Sc2Sr2BaO6 in I4/mmm, substitutional magnesium impurity at the strontium site (MgSr), 1 in 6 by DFT (r2SCAN) (remark: doubtful: the cell's symmetry or starting geometry may have kept it from a lower structure) => mean distance from the doped site to its nearest neighbour 1.922 Å
Cs2KCuF6 in Fm-3m, S substituting for F, 1 in 24 by DFT (r2SCAN) => mean distance from the doped site to its nearest neighbour 2.209 Å, change in volume per atom 3.933 %